Simulation summary

formula & symmetry & case & theory & result \\
\hline
gittinsite (CaZrSi$_{2}$O$_{7}$) & - & holes & r²SCAN + spin-orbit coupling & Seebeck coefficient at 900 K and a carrier concentration of 1e+18 cm⁻³ 837 μV/K; Seebeck coefficient at 900 K and a carrier concentration of 1e+19 cm⁻³ 639 μV/K; Seebeck coefficient at 900 K and a carrier concentration of 1e+20 cm⁻³ 441 μV/K; Seebeck coefficient at 900 K and a carrier concentration of 1e+21 cm⁻³ 244 μV/K \\
CaSc$_{2}$O$_{4}$ & #63 & electron carriers & r²SCAN + spin-orbit coupling & Seebeck coefficient at 600 K and a carrier concentration of 1e+18 cm⁻³ -583 μV/K; Seebeck coefficient at 600 K and a carrier concentration of 1e+19 cm⁻³ -386 μV/K; Seebeck coefficient at 600 K and a carrier concentration of 1e+20 cm⁻³ -197 μV/K; Seebeck coefficient at 600 K and a carrier concentration of 1e+21 cm⁻³ -64 μV/K \\
α-NaFeO2-type SrHfN2 & R-3m & - & r2SCAN & enthalpy of formation -1.61 eV per atom \\
Ru$_{2}$O$_{5}$ & #12 & - & r2SCAN & vibrational free energy at 50 K 74 meV per atom; vibrational free energy at 100 K 73 meV per atom; vibrational free energy at 200 K 66 meV per atom; vibrational free energy at 298 K 52 meV per atom; vibrational free energy at 600 K -24 meV per atom; vibrational free energy at 1000 K -180 meV per atom \\
FeSbS & #61 & 121Sb Mössbauer spectrum & r2SCAN & Sb Mössbauer shift δ (w.r.t. InSb) -0.95 mm/s; signed quadrupole coupling constant (QCC) of Sb -15.61 mm/s; Sb-site V$_{zz}$ 35.6 ×10²¹ V/m²; asymmetry parameter of the electric field gradient at Sb 0.18 \\
Cd(SO$_{2}$)$_{2}$(AsF$_{6}$)$_{2}$ & #43 & - & r2SCAN & single-crystal elastic constant C11 31.6 GPa; single-crystal elastic constant C12 13.4 GPa; single-crystal elastic constant C13 10.2 GPa; single-crystal elastic constant C22 37.7 GPa; single-crystal elastic constant C23 10.1 GPa; single-crystal elastic constant C33 19.3 GPa \\
Sr2Pt5Ga4 & Fmmm & - & r2SCAN & hyperbolic bandwidth 0.00 eV; mean imaginary part of the interband dielectric function from 800 to 2500 nm 43 \\
CaCuIn$_{2}$ & #63 & neutral V$_{\mathrm{In}}$, In-rich limit & r2SCAN & unrelaxed defect formation energy 1.73 eV; change in net magnetisation 0.0 μB \\
LiPdBe$_{2}$ & #225 & - & r2SCAN & magnetic moment 0.00 μ_B/atom \\
Fe5Pt4Ni & Pmmm & - & PBEsol & cell parameter a 2.663 Å; b lattice parameter 3.676 Å; cell parameter along the c axis 13.23 Å; crystallographic density D$_{x}$ 14.34 g/cc; nearest-neighbor distance averaged over all atoms 2.564 Å; shortest Ni–neighbor distance in the first coordination shell 2.540 Å \\
ordered Hf$_{0.75}$Zr$_{0.25}$O$_{2}$ & #2 & 600 K & r2SCAN & third-order force as a percentage of the second-order force for classical thermal displacements 17; four-phonon share of heat-carrying phonon scattering in per cent 6; coherences' conductivity κ$_{C}$ as a percentage of total lattice thermal conductivity 16 \\
Pd$_{7}$Ga$_{2}$O$_{10}$ & #10 & gap: HSE06 & r²SCAN, with independent particles & thickness for OD 3 at 193 nm 75 nm; real part of the film's complex refractive index at 193 nm 2.10; film extinction coefficient at 193 nm 1.40 \\